Calculations on TaP (space group I41md) (-0.8% uniaxial strain along [110]) with PET-MAD-S 1.6+D3(BJ) (machine-learned potential) yield a wavenumber of the lowest-lying optical phonon at the Brillouin zone centre (negative if imaginary) of 133.1 cm⁻¹.
Calculations on La2Ru3Co (space group R-3m) with SevenNet-l3i5 (machine-learned potential) yield a wavenumber of the lowest-lying optical phonon at the Brillouin zone centre (negative if imaginary) of -80.05 cm⁻¹.